First-principles data

Compound & Symmetry & Functional & Estimated Stokes shift for trivalent cerium [eV] & Estimated spectral width of each of the two luminescence bands of trivalent cerium at 300 K [meV] \\
\hline
NaGd2Al3Si2O12 & I41/acd & an estimate of Ce³⁺'s light (r2SCAN+U ΔSCF and a learned potential's force constants) & 0.33 & 249 \\